First-principles data

orthorhombic TaPt intermetallic (Cmcm), +1.5% biaxial strain in the (010) plane; r2SCAN meta-GGA; unit cell dimension a: 2.844 Å; unit-cell parameter b: 10.24 Å; c-axis length: 4.640 Å; density: 18.48 g/cm3; ⟨dNN⟩: 2.685 Å; d_min(Ta–first shell): 2.685 Å
tetragonal Ti₂Co₂Pt intermetallic (P4/mbm); r2SCAN meta-GGA; Néel temperature TN: 357 K; mean-field ordering temperature: 630 K; Curie–Weiss temperature: 500 K
tetragonal Co2 Ir1 Rh1 Si2 Ti2 (P4̄m2); r2SCAN meta-GGA; color coordinate L*: 74; CIELAB a* (+ red, − green): 1; b* value: -6; chroma C*: 6
tetragonal barium scandium antimonide BaScSb (P4/nmm); r2SCAN+rVV10; reflectance at 450 nm: 33 %; reflectance at 550 nm: 26 %; reflectance at 633 nm: 28 %; reflectance at 650 nm: 28 %
Cs2Hg3Pb2S8 (P-1); MACE-MPA-0 (machine-learned potential); mean atomic volume: 32.4 Å³ per atom
trigonal thallium rhodium vanadium chloride TlRhVCl₆ (P312); r2SCAN+U+rVV10; convex hull distance ΔE_hull: 43 meV/atom; density: 3.99 g/cm3; formation enthalpy with spin-orbit coupling: -1.134 eV atom⁻¹
orthorhombic bismuth fluoride BiF₃ (Cmcm); r2SCANh; calculated VBM–CBM gap: 6.24 eV
monoclinic Y₃Fe₂Ni₄ intermetallic (C2/m); r2SCAN meta-GGA; electric field gradient Vzz at Fe: 6.11 ×10²¹ V/m²; (Vxx − Vyy)/Vzz at the Fe site: 0.10
amorphous Ti82Bi18 oxide; r2SCAN+rVV10 (remark: a learned potential made the glass); site-averaged Bi Born charge: 4.76 e; site-averaged O Born charge: -2.73 e; site-averaged Ti Born charge: 5.31 e
monoclinic HfCoZn₁₁ intermetallic (C2/m); r2SCAN meta-GGA; absolute local spin moment on Co including SOC: 1.20 μB; net μ_spin (SOC): 1.27 μB per formula unit
triclinic C₁₄H₃₂Br₆P₂Se (P1̄); r2SCAN+rVV10; E_form: -0.23 eV atom⁻¹
tetragonal Ca₅AuSn₄ intermetallic (P4/mmm); r2SCAN meta-GGA; plasma frequency ωp: 5.41 eV; r.m.s. Fermi speed: 9.06 ×10⁵ m/s; ρ0 × λ: 16.6 ×10⁻¹⁶ Ω m²; lowest plasma frequency ωp: 2.19 eV; highest plasma frequency ωp in any direction: 6.44 eV; ρλ product along the best axis: 12.0 ×10⁻¹⁶ Ω m²
trigonal Ge1 Ru2 Si1 (P3m1); PET-OMAD-S (machine-learned potential); Hill shear modulus: 97.78 GPa; isotropic Young's modulus in the Voigt–Reuss–Hill (VRH) scheme: 257.6 GPa; ω_max(Γ) of the simulation cell: 340.4 1/cm; total energy with respect to the P3̄m1-ordered phase: 7.034 meV/atom; νH: 0.317; longitudinal sound speed in the polycrystalline material: 6.117 km s⁻¹
triclinic Cl6 Cs1 H1 Pd1 (P1̄); r2SCAN+rVV10; average net Bader charge per Cs atom: 0.89 e; average net Bader charge per Pd atom: 1.05 e; average net Bader charge per H atom: 0.43 e; average net Bader charge per Cl atom: -0.39 e
monoclinic Cl2 Cu3 O6 Se2 (C2/m); r2SCAN+rVV10 and HSE06; maximum polar-mode LO frequency ωLO: 837 1/cm
monoclinic potassium barium manganese bromide KBaMnBr₅ (C2/c); r2SCAN+U+rVV10; magnitude of CQ(Ba): 50.8 MHz; highest nuclear quadrupole resonance frequency of barium: 26.6 MHz; electric field gradient Vzz at Mn: 1.00 ×10²¹ V/m²; (Vxx − Vyy)/Vzz at the Mn site: 0.04; magnitude of CQ(Mn): 7.96 MHz; highest nuclear quadrupole resonance frequency of manganese: 2.39 MHz
TlInF3 (I4/mmm); HSE06 hybrid DFT; calculated VBM–CBM gap: 3.65 eV
hexagonal La₂O₃, hafnium replacing lanthanum paired with aluminum replacing lanthanum; HSE06 hybrid DFT (remark: the host may rearrange around Al_La–Hf_La(+2)); E_bind (Fermi level at the host's own trapped hole's level, energy cost of separating the pair): 0.10 eV
trigonal hafnium titanium carbide Hf₅TiC₆ (P3̄m1); r2SCAN meta-GGA; mean atomic volume: 12.1 Å³ per atom
La5NiSn2 (Pbam); r2SCAN meta-GGA; average net Bader charge per La atom: 1.13 e; average net Bader charge per Ni atom: -1.80 e; average net Bader charge per Sn atom: -1.91 e
tetragonal potassium copper zinc fluoride K₂CuZnF₆ (P4/mmm); HSE06 hybrid DFT; calculated minimum vertical gap between the valence and conduction bands: 3.24 eV
CdZnHg2STe3 (Amm2), -1.6% biaxial strain in the (001) plane; Stillinger-Weber (force field); lowest ω_opt(Γ) (< 0 if imaginary): 43.66 1/cm
hexagonal barium palladium silver antimonide Ba₂PdAgSb₂ (P6̄m2); r2SCAN+rVV10; plasma frequency ωp: 3.08 eV; r.m.s. Fermi speed: 6.65 ×10⁵ m/s; ρ0 × λ: 35.1 ×10⁻¹⁶ Ω m²; lowest plasma frequency ωp: 0.22 eV; highest plasma frequency ωp in any direction: 3.77 eV; ρλ product along the best axis: 23.4 ×10⁻¹⁶ Ω m²
triclinic P10 Si7 Sr1 (P1); r2SCAN meta-GGA; r²SCAN bandgap excluding SOC: 1.00 eV